First-principles data

Calculations on double perovskite La2MnTiO6 with r2SCAN+U yield an effective electron mass in the b direction of 2.3 m0, an electron effective mass along [001] of 4.6 m0 and an electron effective mass perpendicular to the bc plane of 35 m0.

With DFT-r2SCAN, we obtain for C40 tantalum disilicide (P6_222) a N(EF) of 0.31 per eV per atom.

Calculations on Bi1 F1 O3 Te1 (Pca2_1) with DFT-r2SCAN yield a band gap pressure coefficient of 9.0 meV/GPa, a calculated bandgap volume deformation potential αV of -0.54 eV, a calculated direct band gap deformation potential ∂Eg,dir/∂ln V of -0.48 eV and an inverse volume compressibility of 60.1 GPa.

With DFT-PBEsol, we obtain for Re substituting for Zn (site 2 of 2) in Zn3V2O8 (Cmce) (1 in 6) a lattice parameter a of 6.080 angstrom, a lattice parameter b of 11.59 angstrom, a unit-cell edge length c of 8.223 angstrom, a ⟨dNN⟩ (dopant site, 6-fold coordination) of 2.004 angstrom and a relative variation of the volume per atom of 1.060 %.

With r2SCAN+U shifted to the HSE06 gap, we obtain for CrAsO4 (Pnma) a direct optical absorption onset E_onset at 1 μm⁻¹ of 4.09 eV, a calculated offset of the absorption onset above the band gap of 0.23 eV, a direct optical absorption onset E_onset at 10 μm⁻¹ of 5.23 eV, a 589 nm absorption coefficient due to k-conserving transitions of 0.00 per μm and an ideal solar conversion efficiency of a 0.5 micron thick PV cell without phonon-assisted absorption of 0.0 %.

Calculations on Au1 Cu1 Se4 (P2_1/m) with DFT-r2SCAN yield an electron effective mass me* at 4° from c of 0.16 m0, an electron effective mass at 4° from the normal to the bc plane of 0.59 m0 and an effective electron mass in the b direction of 1.8 m0.

Calculations on Cu(111) on a hexagonal BN(0001) substrate, coincidence cell 2 with r2SCAN+rVV10 yield a shortest interatomic distance across the interface of 3.22 angstrom and an interface dipole (ID) of 0.903 eV.

With r2SCAN+rVV10, we obtain for NaPuSn2Te4 (P2/m) an electron DOS effective mass of 7.1 m0, a 300 K effective density of conduction-band states NC of 4.7e+20 cm^-3, an energy offset of the next same-spin conduction band of 0.00 eV, a hole eff. mass of 0.62 m0, a mh* (DOS) of 0.99 m0 and an effective density of states for holes at T = 300 K of 2.5e+19 cm^-3.

With DFT-r2SCAN, we obtain for NiAs-type PtSb (P63/mmc) a pressure derivative of the highest mode frequency of 2.7 cm-1/GPa, a −∂ln ν/∂ln V for the topmost phonon mode of 2.04, a minimum Grüneisen coefficient of vibrational modes with wavenumbers of at least 50 cm-1 of 1.7 and an elastic bulk modulus of 136 GPa.

Calculations on Br2 F4 Pt1 Rb2 (I4/mmm) with DFT-r2SCAN yield a basal-plane hole effective mass of 3.2 m0 and a m*h,∥c of 1.6 m0.

With DFT-r2SCAN, we obtain for O8 Pu1 Sc2 Tl1 (Cmmm) a net magnetic moment μ of 0.0 μB/atom.

With DFT-r2SCAN, we obtain for La3 Ni4 Zn4 (Immm) a N(EF) of 0.57 per eV per atom.